AMSET without the carriers' screening of phonons (r2SCAN's bands fitted to HSE06's, with spin-orbit coupling) gives Na2InAlGe4 [Cc] (temperature: 900, bands: hse06, carriers: electrons, doping: 19) a S (AMSET, ne = 10¹⁹ cm⁻³, T = 900 K) of -438 uV/K, a maximum n-type power factor at 900 K (AMSET) of 42.4 μW/(cm K²), a maximum n-type power factor along the best axis at 900 K (AMSET) of 51.2 μW/(cm K²), a ratio of the maximum n-type power factor along the best axis to the worst-axis power factor at the same carrier concentration (AMSET, 900 K) of 1.9 and a peak n-type ZT at 900 K with an assumed lattice thermal conductivity of 1.94.